DFT results

- ScB<sub>6</sub>S<sub>4</sub> [R-3, no. 148]: r²SCAN cell volume V (hexagonal axes) 842.8 Å³, number of atoms in the cell 66
- Ca2Ni5B2 [R-3m]: r²SCAN cell volume V (hexagonal axes, 54 atoms) 674.5 Å³, volume per atom 12.49 Å³
- AsNbO<sub>4</sub> [Cmcm, no. 63]: CHGNet 0.3.0 (machine-learned potential) cell volume V (24 atoms) 325.7 Å³, volume per atom 13.57 Å³
- KInS<sub>2</sub> [P6<sub>3</sub>/mmc, no. 194]: r²SCAN cell volume V (8 atoms) 192.0 Å³
- Pb<sub>5</sub>SSe<sub>2</sub>Te<sub>2</sub> [R3m, no. 160]: PET-OMAD-S (machine-learned potential) cell volume V (hexagonal axes) 893.3 Å³, number of atoms in the cell 30, volume per atom 29.78 Å³
- RbZn<sub>4</sub>P<sub>3</sub> [R-3m, no. 166]: r²SCAN cell volume V (hexagonal axes, Z = 3) 494.0 Å³, volume per atom 20.58 Å³
- Sc<sub>2</sub>CO [P-6m2, no. 187]: PBEsol cell volume V (4 atoms) 54.75 Å³, volume per atom 13.69 Å³
- RbZnAuS<sub>2</sub> [Cmme, no. 67]: r2SCAN+rVV10 cell volume V (Z = 4) 487.2 Å³
- ScBe2C2 [P-3m1]: r²SCAN cell volume V (Z = 1) 45.55 Å³
- TiRe<sub>3</sub>B<sub>2</sub> [Fmm2, no. 42]: r²SCAN cell volume V 277.2 Å³, number of atoms in the cell 24
- La<sub>6</sub>ZnInC<sub>2</sub> [P4/mmm, no. 123]: AM05 cell volume V 274.7 Å³, number of formula units Z 1
- Ca<sub>3</sub>Ag<sub>4</sub>Al<sub>7</sub> [C2/m, no. 12]: r²SCAN cell volume V 560.3 Å³, number of atoms in the cell 28
- cubic BaCl2 [Fm-3m]: r²SCAN cell volume V (Z = 4) 395.5 Å³
- α-Sn [Fd-3m]: MS2 cell volume V 277.6 Å³, number of atoms in the cell 8, volume per atom 34.70 Å³
- SrNiSi2 [R3m]: r2SCAN+rVV10 cell volume V (hexagonal axes) 229.2 Å³, number of atoms in the cell 12
- ScHSe [P-6m2, no. 187]: r²SCAN cell volume V (3 atoms) 41.67 Å³
- LiLa<sub>2</sub>SbO<sub>6</sub> [P2<sub>1</sub>/c, no. 14]: r²SCAN cell volume V 257.4 Å³, number of formula units Z 2
- CaNi<sub>2</sub>AlIn [I-4m2, no. 119]: PBEsol cell volume V (10 atoms) 178.5 Å³
- Be<sub>3</sub>ZnSe<sub>4</sub> [P3m1, no. 156]: PET-OMAD-S (machine-learned potential) cell volume V (Z = 1) 146.1 Å³
- CoPd2 [I41/amd]: r²SCAN cell volume V (24 atoms) 334.3 Å³
- Sr<sub>3</sub>ScInSb<sub>4</sub> [Pmn2<sub>1</sub>, no. 31]: r²SCAN cell volume V 629.5 Å³, number of formula units Z 2
- La<sub>4</sub>Bi<sub>2</sub>Te [P4/mmm, no. 123]: r2SCAN+rVV10 cell volume V 272.7 Å³, number of atoms in the cell 7
- scheelite-type yttrium orthovanadate [I4<sub>1</sub>/a, no. 88]: PBEsol+U cell volume V 281.5 Å³, number of formula units Z 4, volume per atom 11.73 Å³
- CsRbCa2As2 [P4mm]: r²SCAN cell volume V (6 atoms) 217.6 Å³, volume per atom 36.27 Å³
- YOBr [P4/nmm]: vdW-DF3-opt2 cell volume V 118.7 Å³, number of atoms in the cell 6
- Pd2Pt3Sn2 [C2/m]: r²SCAN cell volume V 246.1 Å³, number of formula units Z 2
- InAlS2 [I4/mcm]: LDA cell volume V 340.2 Å³, number of formula units Z 4
- Li<sub>3</sub>NbS<sub>4</sub> [P-43m, no. 215]: MACE-MPA-0 (machine-learned potential) cell volume V 232.5 Å³, number of formula units Z 1, volume per atom 29.06 Å³
- copper indium diselenide [Pmm2, no. 25]: MACE-MPA-0 (machine-learned potential) cell volume V 101.6 Å³, number of formula units Z 1
- Hf<sub>4</sub>O<sub>2</sub>AsTe [P-6m2, no. 187]: BEEF-vdW cell volume V (Z = 1) 134.0 Å³
- Ba<sub>2</sub>RuPdZn [Imm2, no. 44]: PBEsol cell volume V (10 atoms) 240.0 Å³, volume per atom 24.00 Å³
- PbAl<sub>2</sub>O(BO<sub>3</sub>)<sub>2</sub> [R-3c, no. 167]: r²SCAN cell volume V (hexagonal axes, Z = 6) 1019 Å³